[r²SCAN, Reuss's bound at 300 K] GdCo2 [Fd-3m]: r2SCAN Reuss-averaged bulk modulus at 300 K = 108.1 GPa
[r²SCAN, Reuss's bound at 300 K] NaV3O6 [P6_3/m]: r2SCAN Reuss-averaged bulk modulus at 300 K = 163.9 GPa